Calculated properties

When R32 Ni3Se2(01-12) on Pnma GeS(001) is calculated with r²SCAN+rVV10 (remark: this method failed a lab check: work of separation), the work per unit area to separate the interface into two free surfaces is 0.52 J m-2.